* Al₂PbGe₂O₈ (space group #14): r²SCAN+rVV10 magnetic moment 0.00 μB per formula unit
* Tl₃Ho₅ (space group #140): DFT-PBE (remark: 4f moments left out) magnetic moment 0.00 μB per formula unit
* ZnFeCaAs₂ (space group #14): DFT-r2SCAN magnetic moment 0.00 μB per formula unit
* Tl-2212 (Cu₂CaBa₂Tl₂O₈): optB88-vdW magnetic moment 0.00 μB per formula unit
* In₂GeTe₄ (space group #82): r²SCAN+rVV10 magnetic moment 0.00 μB per formula unit
* ytterbium gallium garnet (Ga₅Yb₃O₁₂): DFT-r2SCAN magnetic moment 0.00 μB per formula unit
* MoTaN (space group #129): DFT-PBEsol magnetic moment 0.00 μB per formula unit
* PtLi₂H₄ (space group #123): DFT-r2SCAN magnetic moment 0.00 μB per formula unit
* LuLaSe₃ (space group #63): rev-vdW-DF2 magnetic moment 0.00 μB per formula unit
* TaAg₃Te₃Se (space group #36): DFT-r2SCAN magnetic moment 0.00 μB per formula unit
* Ti₃AlN₅ (space group #8): DFT-r2SCAN magnetic moment 0.00 μB per formula unit
* Fe₂BaF₈ (space group #97): PBE+U magnetic moment 0.00 μB per formula unit
* CrBiCs₂S₄ (space group #166): r²SCAN+rVV10 (remark: the magnetic order is undecided) magnetic moment 3.00 μB per formula unit
* h-Fe₃O₄ (space group #63): r²SCAN+U magnetic moment 0.00 μB per formula unit
* Ti₂ScN₃ (space group #164): DFT-r2SCAN magnetic moment 0.00 μB per formula unit
* LaTlSe₃ (space group #59): r²SCAN+rVV10 magnetic moment 0.00 μB per formula unit
* FeVO4 (space group Cmmm): DFT-PBEsol (remark: other calculations of this phase find no net moment) magnetic moment 1.52 μB per formula unit
* AlGaIr₄Fe₂ (space group #123): DFT-PBEsol magnetic moment 8.56 μB per formula unit
* Cu₄SO₄Te (space group #198): MS2 magnetic moment 0.00 μB per formula unit
* SnTlNi₃Se₂ (space group #166): DFT-r2SCAN (remark: the magnetic order is undecided) magnetic moment 0.82 μB per formula unit
* Ir₄Pt₂PbNaKB₇N₇Te₁₂ (space group #1): r²SCAN+rVV10 magnetic moment 0.00 μB per formula unit
* K2AgAlAs2 (space group Ibam): r²SCAN+rVV10 magnetic moment 0.00 μB per formula unit
* Mg₂La₂Sb₃ (space group #12): r²SCAN+rVV10 (remark: the magnetic order is undecided) magnetic moment 0.34 μB per formula unit
* AlMgLi₄ (space group #71): DFT-r2SCAN magnetic moment 0.00 μB per formula unit
* Cs2W3O8F4 (space group C2): DFT-r2SCAN magnetic moment 0.00 μB per formula unit
* Lu2In3P5 (space group Pm): r²SCAN+rVV10 magnetic moment 0.00 μB per formula unit
* LiCN (space group #62): DFT-r2SCAN magnetic moment 0.00 μB per formula unit
* InBi₂S₄ (space group #166): DFT-r2SCAN magnetic moment 0.00 μB per formula unit
* Re₂PtSe₂Te₄ (space group #187): vdW-DF magnetic moment 0.00 μB per formula unit
* Co₂SiO₄ (space group #122): DFT-HSE06 magnetic moment 0.00 μB per formula unit
* RhNbO4 (space group C2/m): DFT-r2SCAN magnetic moment 0.00 μB per formula unit
* EuClF (space group #129): r²SCAN+rVV10 (remark: the magnetic order is undecided) magnetic moment 7.00 μB per formula unit